Computed values

- Mg2GeS3 (space group P-3m1): HSE06+D3 unit cell volume (12 atoms) 210.6 Å³
- La$_{2}$Co$_{4}$SbAs$_{3}$ (space group Amm2, orthorhombic): GGA-PBEsol unit cell volume 347.1 Å³, number of formula units Z 2
- CdCo$_{3}$O$_{4}$ (space group Cm, monoclinic): PET-OMat-S (machine-learned potential) (remark: not the ground state) unit cell volume 427.3 Å³, number of formula units Z 4
- cubic RbPbI3 (space group Pm-3m): r2SCAN+rVV10 unit cell volume 245.3 Å³, number of formula units Z 1
- La$_{2}$Zn$_{5}$Al (space group Cmcm, orthorhombic): r²SCAN unit cell volume 671.4 Å³, number of atoms in the cell 32
- InScN$_{2}$ (space group P3m1, trigonal): GGA-PBEsol unit cell volume 141.8 Å³, number of formula units Z 3, volume per atom 11.82 Å³
- Mo4ZnGaC2 (space group P-6m2): r²SCAN unit cell volume 105.5 Å³, number of atoms in the cell 8
- AuAg$_{2}$Sb (space group P$\bar{6}$m2, hexagonal): PBEsol+D3(BJ) unit cell volume 73.36 Å³, number of formula units Z 1
- Ag6ZnO8 (space group Fm-3m): GGA-PBEsol unit cell volume (60 atoms) 917.5 Å³, volume per atom 15.29 Å³
- CuCdPtO$_{4}$ (space group Imma, orthorhombic): r2SCAN+U unit cell volume 343.0 Å³, number of atoms in the cell 28
- CsFeZrF$_{7}$ (space group Cmcm, orthorhombic): r2SCAN+U unit cell volume 619.2 Å³, number of atoms in the cell 40, volume per atom 15.48 Å³
- BaPbS$_{2}$ (space group P2$_{1}$/c, monoclinic): LDA unit cell volume (16 atoms) 461.4 Å³
- LiSr$_{2}$AgAs$_{2}$ (space group P$\bar{6}$m2, hexagonal): r²SCAN unit cell volume (Z = 1) 146.3 Å³
- Li$_{4}$GaH$_{4}$ (space group I4/m, tetragonal): GGA-PBEsol unit cell volume (Z = 2) 174.1 Å³
- Na$_{2}$HPO$_{4}$ (space group Pmn2$_{1}$, orthorhombic): r²SCAN unit cell volume 207.7 Å³, number of atoms in the cell 16
- LaRhGa (space group Amm2): GGA-PBEsol unit cell volume 130.8 Å³, number of formula units Z 2